Simulation summary

vdW-DF2 predicts that rhombohedral MoNiCl6 in R-3 has a unit cell volume (hexagonal axes, Z = 3) of 551.2 Å³ and a volume per atom of 22.97 Å³. DFT-r2SCAN gives LaCdPb in P-62m a cell volume V of 265.2 Å³ and a number of formula units Z of 3. DFT-PBE predicts that rock-salt BaSe in Fm-3m has a unit-cell volume (Z = 4) of 295.1 Å³. DFT-r2SCAN predicts that hexagonal CoMg14Sb in P-6m2 has a unit cell volume of 343.8 Å³ and a number of atoms in the cell of 16. r2SCAN+SOC predicts that orthorhombic Pt2Nb in Immm has a unit-cell volume (6 atoms) of 94.81 Å³. r2SCAN+rVV10 predicts that cubic ordered HgBr0.5Cl0.5 in P2_13 has a unit-cell volume of 549.3 Å³ and a number of atoms in the cell of 16. optB88-vdW predicts that chalcopyrite MgSiAs2 in I-42d has a conventional cell volume of 384.1 Å³ and a number of atoms in the cell of 16. PET-OMat-S (machine-learned potential) gives orthorhombic Sn3C in Imm2 a unit cell volume (16 atoms) of 429.7 Å³ and a volume per atom of 26.85 Å³. DFT-r2SCAN gives YCuZrS4 in Imma a conventional cell volume (Z = 4) of 608.4 Å³. DFT-PBEsol predicts that NiAs-type MoN has a volume of the conventional unit cell of 39.37 Å³ and a number of atoms in the cell of 4. PET-MAD-S 1.6 (machine-learned potential) predicts that D022 NbPd3 in I4/mmm has a volume of the conventional unit cell (8 atoms) of 122.4 Å³. DFT-PBEsol predicts that Sc4IrPtGa2 in R-3m has a unit cell volume (hexagonal axes) of 418.7 Å³ and a number of atoms in the cell of 24. DFT-r2SCAN gives LiCoPdF6 in P42nm a cell volume V (Z = 2) of 208.4 Å³ and a volume per atom of 11.58 Å³. MACE-MPA-0 (machine-learned potential) gives tetragonal SnMnTl2Te4 in I-42m a unit cell volume of 549.0 Å³, a number of formula units Z of 2 and a volume per atom of 34.32 Å³. DFT-PBEsol gives orthorhombic Zr3HfO8 in Cmmm a unit cell volume of 258.4 Å³ and a number of formula units Z of 2. PET-OMat-S (machine-learned potential) gives orthorhombic Al2O3 in Cmc2_1 a unit-cell volume (20 atoms) of 270.8 Å³. RPBE predicts that chalcopyrite AlCuS2 has a conventional cell volume (16 atoms) of 309.3 Å³. PET-OMat-S (machine-learned potential) predicts that monoclinic SnZr2TiS8 in C2/m has a unit cell volume of 556.9 Å³ and a number of atoms in the cell of 24. GFN1-xTB (tight binding) gives rhombohedral Mo6NaSe8 in R-3 a volume of the unit cell (hexagonal axes, 45 atoms) of 910.2 Å³. HISS predicts that Al2GeS in I-42d has a cell volume of 347.4 Å³ and a number of formula units Z of 4. DFT-PBEsol predicts that GeCuPF in P4/mmm has a volume of the conventional unit cell (Z = 1) of 58.06 Å³ and a volume per atom of 14.52 Å³. r2SCAN+rVV10 gives K2NaRhF6 in Fm-3m a conventional cell volume of 565.9 Å³ and a number of atoms in the cell of 40. PET-OMat-S (machine-learned potential) gives hexagonal Nb4CN3 in P-6m2 a cell volume of 90.83 Å³ and a number of formula units Z of 1. DFT-PBEsol predicts that TiV2NbO8 in Pm has a unit cell volume (Z = 1) of 196.9 Å³. DFT-r2SCAN gives orthorhombic Ti3ZrHf2Ge2Si in Amm2 a cell volume of 317.0 Å³ and a number of atoms in the cell of 18. PET-MAD-S 1.6 (machine-learned potential) gives trigonal Mg4S2SeTe in P3m1 a conventional cell volume of 208.5 Å³ and a number of formula units Z of 1. DFT-PBEsol predicts that monoclinic Sn2SSe3 in C2 has a unit cell volume of 709.4 Å³, a number of formula units Z of 4 and a volume per atom of 29.56 Å³. DFT-PBEsol predicts that Na2BrCl in P4/mmm has a volume of the unit cell of 96.77 Å³ and a number of atoms in the cell of 4. SOGGA predicts that monoclinic BiSnAu2In in C2/m has a cell volume of 482.5 Å³ and a number of formula units Z of 4. DFT-r2SCAN predicts that tetragonal AuTa in P4/nmm has a cell volume V (4 atoms) of 70.56 Å³. DFT-PBEsol gives Mg2SnS3 in P-3m1 a unit-cell volume of 118.0 Å³, a number of formula units Z of 1 and a volume per atom of 19.66 Å³. MS-PBEl predicts that TaRu3 in Pm-3m has a volume of the unit cell of 57.82 Å³ and a number of atoms in the cell of 4.